Computed values

Calculations on PbFePtO6 (P-3) with DFT (r2SCAN) yield a calculated direct band gap of 0.29 eV and a calculated band gap with SOC of 0.08 eV.
Calculations on C14H10FNO2 (P-1) with hybrid DFT (HSE06) yield a calculated direct band gap of 3.31 eV and a calculated band gap with SOC of 3.25 eV.